formula	space group	functional	conventional cell volume [Å³]	number of formula units Z
LaAs	Pm-3m	r²SCAN+rVV10	51.72	1